Calculated properties

Calculations on BaCoRhO6 in P1, #1 with r2SCAN+U yield a cell volume V of 126.8 Å³ and a number of formula units Z of 1.